Simulation summary

Compound; Space group; System; Functional; Remark; Result
AlNi2; Cmc21, no. 36; at p = 2.5 GPa; r2SCAN-L; -; mean atomic volume 11.6 Å³/atom
AcCuLaSe4; P21/m, no. 11; -; r2SCAN+rVV10; -; "mean Bader charge on lanthanum atoms 1.83 e; mean Bader charge on copper atoms 0.34 e; mean Bader charge on actinium atoms 2.01 e; mean Bader charge on selenium atoms -1.05 e"
quaternary Heusler CoMnRhSn; -; -; r²SCAN; -; "μ_Mn 3.72 μ_B; μ_Co 1.40 μ_B; μ_Rh 0.28 μ_B; μ_Sn -0.05 μ_B"
K2TlBSe3; P21/m; -; r2SCAN+rVV10; -; "B–Se nearest-neighbor distance 1.96 angstrom; Tl–Se nearest-neighbor distance 3.04 angstrom; K–Se nearest-neighbor distance 3.30 angstrom"
ordered HgSe0.25Te0.75; Pm, no. 6; -; r²SCAN; -; mean atomic volume 34.0 Å³/atom
LaSi3; P63/mmc, no. 194; -; r²SCAN; -; "small-sphere absorption in water over the 400–700 nm range 11 μm²/μm³; small-sphere absorption in water over the 700–1350 nm range 3.0 μm²/μm³"
Mg8O16V5; P1, no. 1; -; HSE06; -; theoretical electronic band gap 1.37 eV
Cu3S5Ti2Tl; Cmcm, no. 63; double counting: fixed, bands: r2scan, kelvin: 600; r2SCAN+DMFT at 600 K with a fixed double counting; -; magnetic-ion contribution to the states at the poorer edge of the DMFT gap (0 if there is no gap or a wide band sets it) 0.00 %
As7Ga6In; R3m, no. 160; -; PET-OMat-S (machine-learned potential); -; formation energy from the elements -0.30 eV/atom
Ac3O8Rb3Zr; R-3m, no. 166; -; r2SCAN shifted to the HSE06 gap; -; "energy at which direct absorption first reaches 1 per micrometre 4.48 eV; theoretical absorption onset relative to the band gap 0.46 eV; energy at which direct absorption first reaches 10 per micrometre 5.26 eV; 589 nm absorption coefficient due to k-conserving transitions 0.00 per μm; ideal solar cell efficiency η (thickness L = 0.5 μm, direct absorption) 0.0 %"
MnRhSi; Pnma, no. 62; -; r²SCAN; metallic, and in good metals electrons carry most of the heat; "Pugh ratio (K/G) 2.03; P-wave velocity V_P 5.90 km/s; transverse speed of sound 3.22 km/s; mean sound speed 3.59 km/s; T_D 444 K; κ_ph,min 1.2 W m-1 K-1"
AuK3Sn4; Pmmn, no. 59; 300 K; r²SCAN; -; "κ_lat 0.61 W m-1 K-1; lattice thermal conductivity without isotope scattering 0.61 W m-1 K-1; κ_lat (grain size 100 nm) 0.50 W m-1 K-1; lattice thermal diffusivity α_L 0.54 mm²/s; constant-volume volumetric heat capacity ρc_v 1.12 MJ/(m³ K); heat-capacity-weighted relative anharmonic linewidth (% of phonon frequency) 5.9"
La3NiPd2Sn3; P-62m; -; r²SCAN; -; "square root of the c-axis mean-square displacement (MSD) of Sn at 298 K 0.087 angstrom; 298 K rms displacement ⟨u_⊥c²⟩^(1/2) of tin atoms 0.083 angstrom"
BFeO3; Pnma, no. 62; 600 K; r2SCAN+U; -; "cubic anharmonic force as a percentage of the harmonic force at classical thermal displacements 19; four-phonon share of heat-carrying phonon scattering in per cent 8; percentage contribution of tunneling to thermal conductivity 12"
PtRuU4; P1, no. 1; -; r²SCAN; -; "mean atoms-in-molecules (AIM) basin volume for U 19.3 Å^3; mean atoms-in-molecules (AIM) basin volume for Ru 19.0 Å^3; mean atoms-in-molecules (AIM) basin volume for Pt 21.7 Å^3"
Fe2Ir; C2/m, no. 12; (100) surface, 16.7 Å thin film; PBEsol; -; surface formation energy 3.00 J/m²
löllingite (As2Fe); -; -; r2SCAN shifted to the HSE06 gap; -; "theoretical absorption onset relative to the band gap 0.43 eV; energy at which direct absorption first reaches 10 per micrometre 2.07 eV; 589 nm absorption coefficient due to k-conserving transitions 13 per μm; ideal solar cell efficiency η (thickness L = 0.5 μm, direct absorption) 19.4 %"
chromium germanium telluride (0001) [R-3] on a silicon (111) [Fd-3m] substrate; -; -; r2SCAN+rVV10; -; minimum interfacial distance 3.26 angstrom
K2NiS2; Immm; -; r²SCAN; -; "energy above the convex hull 0.0 meV/atom; atomisation energy per atom 3.48 eV/atom; crystal density 2.95 g cm⁻³"
Br6I2NpTl3; C2/m, no. 12; -; r2SCAN+U; -; "abs(m_spin) on Np (SOC) 2.85 μ_B; abs(m_spin) on I (SOC) 0.01 μ_B"
face-centered cubic Y; -; ISPIN = 1; r²SCAN; -; formation energy from the elements 0.09 eV/atom
Ge2In3RhSc3; P-62m, no. 189; -; r²SCAN; -; "mean Bader charge on scandium atoms 1.52 e; mean Bader charge on rhodium atoms -1.46 e; mean Bader charge on indium atoms 0.00 e; mean Bader charge on germanium atoms -1.54 e"
C2MnO6; P21/c, no. 14; 300 K; r2SCAN+U; -; "median phonon MFP for thermal transport 33 nm; κ-weighted median phonon speed 3.7 km/s; median relaxation time of heat-carrying phonons 8.3 ps"
Ac2O2Se; P-3m1; at 300 K; r²SCAN; -; "κ_L along a in a single 100 nm grain 6.7 W m-1 K-1; intragrain lattice thermal conductivity along b for a grain size of 100 nm 6.7 W m-1 K-1; intragranular κ_lat along the c axis (grain size 100 nm) 4.0 W m-1 K-1"